* orthorhombic iron cobalt boride (FeCoB) in Fmmm: PBEsol bulk modulus 282 GPa
* monoclinic Tl₂CdTe₂O₆ in C2/m: r²SCAN+rVV10 volume 17.9 Å³ per atom
* orthorhombic ordered Ba₀.₅Ca₀.₅MgAu₂Sn in C222: SG4 volume 23.7 Å³ per atom
* tetragonal CdSiSb₂ in I4̄2d: r²SCAN+rVV10 mean Bader charge (Cd) 0.33 e, mean Bader charge (Si) 0.21 e, mean Bader charge (Sb) -0.27 e